First-principles data

tetragonal ZrV2N [P4/nmm]
functional: vdW-DF2
conventional cell volume: 110.6 Å³
number of atoms in the cell: 8